Formula & Symmetry & System & Theory & Remark & Result \\
\hline
Al2O3 & - & C migration by the interstitial mechanism, corundum, charge -2 & RPA+ on HSE06's orbitals & this method missed its lab check & energy barrier for migration in three dimensions 2.21 eV \\
AlAs & F-43m & Cu migration by the interstitial mechanism, zinc-blende, charge +1 & DFT (r2SCAN) & - & 3D migration energy barrier Em 0.37 eV \\
bixbyite Y₂O₃ & - & diffusion of the S_O-V_O complex, doubly positive & hybrid DFT (HSE06) & - & 3D migration energy barrier Em 2.77 eV \\
monoclinic ZrO₂ & - & tantalum interstitial migration, net charge +5 & DFT (r2SCAN) & The lowest form's or the saddle's largest moves, in the smaller cell and then in HSE06, add up to over 0.8 Å, so HSE06's value is less sure; this method missed its lab check & activation energy for migration along [1 0 1] 2.09 eV \\
zinc-blende ZnTe & - & silicon interstitial migration, net charge 0 & hybrid DFT (HSE06) & - & 3D migration energy barrier Em 0.64 eV \\